Computed values

orthorhombic MgSn3O4 (Amm2) was studied in rVV10, where its lowest zone-centre optic mode frequency (negative when imaginary) equals 74.04 1/cm.
Within PBEsol, cubic RhMnTiGe (F-43m) is found to have a lowest zone-centre optic mode frequency (negative when imaginary) of 216.6 1/cm.
Within HSE06, tetragonal Tl2GaZr (I4/mmm) is found to have a lowest zone-centre optic mode frequency (negative when imaginary) of 48.47 1/cm.
trigonal Cd6Se5Te (P3m1) was studied in r2SCAN, where its lowest zone-centre optic mode frequency (negative when imaginary) equals 19.89 1/cm, its directionally averaged lattice thermal conductivity κL at 300 K equals 4.681 W/(m K), its in-plane (⊥ c) lattice thermal conductivity at 300 K equals 4.939 W/(m K) and its isotopically pure lattice thermal conductivity κ_pure at 300 K, averaged over x, y and z equals 4.760 W/(m K).